DFT results

Task: estimate the r²SCAN+rVV10 result for lead oxalate (PbC2O4) (P-1, triclinic) (remark: without LO-TO splitting).
Answer: highest zone-center phonon 1614 cm-1

Task: estimate the r²SCAN+rVV10 result for La6NP2Se3 (C2/m, monoclinic).
Answer: formation energy -2.02 eV/atom

Task: estimate the DFT (r2SCAN) result for a neutral Sn vacancy in epsilon-Ag3Sn (Pmmn, orthorhombic) (tin chemical potential at its upper limit).
Answer: unrelaxed formation energy 1.10 eV

Task: estimate the DFT (LDA) result for KCu3S2 (potassium copper sulfide) (R-3m, rhombohedral).
Answer: density of states within about 0.2 eV of the Fermi level 0.172 states/eV per atom

Task: estimate the r²SCAN+U result for Co3O5F (Pmn21).
Answer: resistivity times mean free path along worst axis 178 ×10⁻¹⁶ Ω m² and spin polarisation of current -100 %

Task: estimate the DFT (LDA) result for ZrAuAl intermetallic (F-43m, cubic).
Answer: formation energy -0.65 eV/atom

Q: What does DFT (r2SCAN) give for YCu4In6 intermetallic (I-42m, tetragonal)?
A: The bulk modulus is 79 GPa.

Task: estimate the DFT (r2SCAN) result for In3As2 (R-3m) (on the lattice of Sc3As2).
Answer: mean distance to the nearest neighbour 2.762 Å and mean distance from the In site to its first shell of neighbours 2.778 Å

Task: estimate the r²SCAN+U result for Sr2FeTiO6 (strontium iron titanium oxide) (P4/mmm, tetragonal).
Answer: nearest neighbours (Fe–O) 1.91 Å, nearest neighbours (Ti–O) 1.95 Å and nearest neighbours (Sr–O) 2.71 Å

Q: What does mBEEF give for CCrFe2Sn (P4/mmm, tetragonal) (ε = +3% along [001], all other strain components zero)?
A: The density of states within about 0.2 eV of the Fermi level is 0.659 states/eV per atom, the spin polarisation near the Fermi level is -11.75 %, the largest spin moment on one atom is 2.835 μB, the energy relative to the unstrained cell is 7.337 meV/atom and the uniaxial stress, positive in tension is 5.700 GPa.

Task: estimate the DFT (r2SCAN) result for Zr2Ag (Cmcm).
Answer: colour CIELAB (L*) 81, colour CIELAB (a*) 3, colour CIELAB (b*) 3 and colour CIELAB (C*) 4

Task: estimate the r²SCAN+rVV10 shifted to the HSE06 gap result for Rb2TlZnCl5 (rubidium thallium zinc chloride) (I4/mcm, tetragonal).
Answer: onset of direct absorption at 1 per μm 5.19 eV, calculated onset above band gap 0.01 eV, onset of direct absorption at 10 per μm 5.54 eV, direct absorption at 589 nm 0.00 per μm and efficiency of an ideal solar cell 0.5 μm thick by direct absorption 0.0 %

Task: estimate the r²SCAN+U result for Na3Ni2PdO6 (sodium nickel palladium oxide) (C2/m, monoclinic).
Answer: formation energy -1.33 eV/atom

Task: estimate the DFT (r2SCAN) result for the (100) surface of Na3POS3 (Cmc21) (ending in Na over S, from the bulk band edges).
Answer: surface electron affinity 2.10 eV

Task: estimate the r²SCAN+rVV10 result for GeHf2O8Sn (Cmmm, orthorhombic).
Answer: electron effective mass 0.36 m_e

Task: estimate the hybrid DFT (HSE06) result for KTcF5 (potassium technetium fluoride) (C2/c, monoclinic).
Answer: calculated least direct gap 3.51 eV

Task: estimate the r²SCAN+rVV10 result for P2Se6Te (R3, rhombohedral) (absolute temperature 300 K).
Answer: cubic forces at classical thermal displacements percent of harmonic 17, four phonon percent of heat carrying phonons scattering 9 and tunnelling percent of conductivity 8

Task: estimate the r²SCAN+rVV10 result for La4SnBi2 (I-42d).
Answer: magnetic moment 0.26 μB/atom

Task: estimate the MACE-MPA-0 (machine-learned potential) result for a neutral Ir vacancy in TiIrCoAl intermetallic (P4mm, tetragonal) (vs. pure elements, 32 atoms/cell).
Answer: formation energy 1.94 eV

Task: estimate the DFT (r2SCAN) result for WFeRuIr intermetallic (Pmmm, orthorhombic).
Answer: unscreened plasma energy of free electrons 4.15 eV, least unscreened plasma energy over polarisations 3.78 eV, sunlight absorbed by an opaque piece 34 %, daylight through a 10 nm film 10 %, width of hyperbolic range 0.00 eV and mean interband ε2 from 800 to 2500 nm 62

Q: What does DFT (r2SCAN) give for lithium metagermanate (Li2GeO3) (Cmc21, orthorhombic)?
A: The static dielectric constant is 6.4.
Measurements on it find a static permittivity of 9.5.

Task: estimate the r²SCAN+rVV10 with HSE06 band edges result for monolayer GeSe on a Cu(100) electrode (remark: the sheet didn't stay whole; this method failed a lab check: a barrier's change between two contacts, against spectra).
Answer: electron barrier 0.823 eV and hole barrier 1.05 eV

Q: What does r²SCAN+U give for Zn2V3O8 (zinc vanadium oxide) (C2/m, monoclinic)?
A: The electrons per atom (filled shells, Zn 3d) is 9.9, the band centre from the valence band top (filled shells, Zn 3d) is -5.45 eV, the electrons per atom (filled shells, V 3d) is 2.9, the band centre from the valence band top (filled shells, V 3d) is -3.55 eV, the electrons per atom (filled shells, O 2p) is 5.0 and the band centre from the valence band top (filled shells, O 2p) is -3.92 eV.

Task: estimate the HSE06+SOC result for holes in Li3IrH6 (Pnma).
Answer: Seebeck coefficient at 600 K (doping 1e+18 per cm³) 758 μV/K, Seebeck coefficient at 600 K (doping 1e+19 per cm³) 560 μV/K, Seebeck coefficient at 600 K (doping 1e+20 per cm³) 364 μV/K and Seebeck coefficient at 600 K (doping 1e+21 per cm³) 180 μV/K